Computed values

crystal & method & E$_g$ at room temperature (r2SCAN+rVV10) [eV] & experimental value \\
\hline
B1 PbSe & r2SCAN & 0.62 & band gap 0.28 eV (300 K) \\